Computed values

Crystal, Space group, Method, Result, lab value
FeSi-type OsSi, -, "r2SCAN, quasi-harmonic to first order, at constant pressure, with the electrons' part, if any", "CP (r²SCAN, T = 300 K) 43.2 J/(mol K)", -
RuB, P-6m2, PBEsol+DMFT, electronic specific-heat coefficient γ 1.374 mJ/(mol K²), -
CaRhIn5, P4/mmm, r2SCAN meta-GGA, hull distance 10 meV atom⁻¹; crystal binding energy relative to isolated atoms 3.26 eV atom⁻¹; Fermi-level density of states 0.33 per eV per atom; Sommerfeld parameter γ from the bare DOS at EF 5.46 mJ/(mol K²); D_calc 7.32 g cm⁻³, -
Sr2MnO3Cl, P4/nmm, r2SCAN+U, hull distance 3 meV atom⁻¹; Fermi-level density of states 0.12 per eV per atom; Sommerfeld parameter γ from the bare DOS at EF 2.03 mJ/(mol K²); D_calc 4.72 g cm⁻³, -
LaNi2GeN, Cmcm, PBEsol+DMFT, electronic specific-heat coefficient γ 6.200 mJ/(mol K²), -
Nd2Co(SO4)2(TeO3)2, P-1, r2SCAN+U, vibrational entropy at 50 K 42 J/(mol K); vibrational entropy at 100 K 132 J/(mol K); vibrational entropy at 200 K 300 J/(mol K); vibrational entropy at 298 K 435 J/(mol K); vibrational entropy at 600 K 731 J/(mol K); vibrational entropy at 1000 K 979 J/(mol K), -
Mn2(HPO3)F2, Pnma, r2SCAN+U, vibrational entropy at 50 K 10.8 J/(mol K); vibrational entropy at 100 K 45.0 J/(mol K); vibrational entropy at 200 K 116.1 J/(mol K); vibrational entropy at 298 K 173.7 J/(mol K); vibrational entropy at 600 K 297.9 J/(mol K); vibrational entropy at 1000 K 400.5 J/(mol K), -
Hf2NbCu, P4/mmm, r2SCAN meta-GGA, hull distance 107 meV atom⁻¹; crystal binding energy relative to isolated atoms 5.77 eV atom⁻¹; Fermi-level density of states 1.05 per eV per atom; Sommerfeld parameter γ from the bare DOS at EF 9.88 mJ/(mol K²); D_calc 11.62 g cm⁻³; SOC-corrected formation energy -0.011 eV atom⁻¹, -
MnSc2SnO6, R3, r2SCAN+U, vibrational entropy at 50 K 7 J/(mol K); vibrational entropy at 100 K 36 J/(mol K); vibrational entropy at 200 K 112 J/(mol K); vibrational entropy at 298 K 181 J/(mol K); vibrational entropy at 600 K 333 J/(mol K); vibrational entropy at 1000 K 455 J/(mol K), -
Sr2Pd6BAs, R-3m, r2SCAN meta-GGA, hull distance 32 meV atom⁻¹; crystal binding energy relative to isolated atoms 4.38 eV atom⁻¹; Fermi-level density of states 0.48 per eV per atom; Sommerfeld parameter γ from the bare DOS at EF 11.3 mJ/(mol K²); D_calc 8.06 g cm⁻³, -
B-Ta2O5, C2/c, "r2SCAN, quasi-harmonic to first order, at constant pressure, with the electrons' part, if any", "CP (r²SCAN, T = 300 K) 130.2 J/(mol K)", Ta2O5 (phase not stated): heat capacity = 135.1 J/(mol K) (298 K)
LaTi2Si2C, P4/mmm, PET-OMAD-S (machine-learned potential), softest optical mode frequency at q = 0 (negative if unstable) 134.7 cm^-1; orientation-averaged linear thermal expansion coefficient αL(300 K) 7.811 ×10⁻⁶ K⁻¹; average Grüneisen parameter at 300 K 1.311; heat capacity at 300 K under constant pressure 129.78 J/(mol K); S at 298.15 K 143.94 J/(mol K), -